DFT results

GdPd₃ (#221) by rev-vdW-DF2 -> m_spin(Gd) 6.93 Bohr magnetons